Computed values

[r²SCAN+rVV10] PbLa2Te4 [I-42d]: net magnetic moment μ = 0.00 μ_B/atom
[r²SCAN+rVV10] Sr5Bi2Te2S6 [P-3m1, No. 164]: density of states effective mass for electrons = 0.39 m_e, effective density of states in the conduction band at 300 K = 6e+18 cm⁻³, CB1–CB2 separation = 0.21 eV, hole effective mass = 1.7 m_e, hole density-of-states effective mass = 1.4 m_e, NV (300 K) = 4.1e+19 cm⁻³
[PBEsol] chalcopyrite copper aluminum ditelluride, pressure: 1.5 GPa: relative volume change = -2.410 %
[r2SCAN] Mg2Pt4AlSi3 [P-4m2, No. 115], neutral antisite Pt on the Mg sublattice (PtMg), 40-atom host supercell: DOS within ~0.4 eV of EF = 0.362 states/eV per atom
[r2SCAN] ScCoRu2C [P4/mmm, No. 123]: principal component of the electric field gradient at the carbon site = 0.27 ×10²¹ V/m², asymmetry parameter of the electric field gradient at C = 0.00
[r2SCAN] TiFeIr2 [P4/mmm, No. 123]: maximum sphere-projected spin moment = 3.12 Bohr magnetons
[r2SCAN] Sc4GeN3 [P63/mmc]: K0 = 162 GPa
[r²SCAN with HSE06 band edges] HfV/a-HfO2 stack (remark: a learned potential made the glass; doubtful): p-type Schottky barrier = 4.25 eV